Computed values

| Formula | Symmetry | System | Functional | Remark | Result |
|---|---|---|---|---|---|
| BaRh₂Ga₂ | I4/mmm, no. 139 | - | r2SCAN | - | interband ε2 (0.5 eV) 44; interband ε2 (0.75 eV) 42; interband ε2 (1 eV) 35; interband ε2 (1.25 eV) 28; interband ε2 (1.5 eV) 23; interband ε2 (2 eV) 18 |
| Ni₃Fe | P6₃/mmc, no. 194 | - | HSE06 | doubtful: it includes the strain energy of another functional's geometry | energy of formation -0.2 eV/atom |
| CaIr2Be2 | I4/mmm | - | r2SCAN | - | density 9.74 g/cm³; energy above competing phases 172 meV/atom; cohesive energy 5.17 eV/atom; states at Fermi level 0.30 per eV per atom |
| EuGeF6 | Fm-3m | - | HSE06 | - | computed band gap 2.4 eV |
| MoGe₃P₅ | P2₁/m, no. 11 | treated as non-magnetic | r2SCAN+rVV10 | - | density 4.34 g/cm³; cohesive energy 4.10 eV/atom; states at Fermi level 0.04 per eV per atom |
| ordered AgTe₀.₅S₁.₅ | Cc, no. 9 | - | r2SCAN | signs depend on the cell's orientation | Pockels coefficient (r33) 7.79 pm/V; Pockels coefficient (r21) -3.38 pm/V; Pockels coefficient (r62) -2.90 pm/V; Pockels coefficient (r53) -2.71 pm/V; Pockels coefficient (r31) -2.61 pm/V; Pockels coefficient (r11) 1.60 pm/V |
| Mg₆Ag₅Sn | Immm, no. 71 | - | r2SCAN | - | interband ε2 (3 eV) 6.0; interband ε2 (5 eV) 2.2 |
| (0 2 1) ScCoGe₃ surface | Cmmm, no. 65 | treated as non-magnetic | r2SCAN | - | work function 4.2 eV |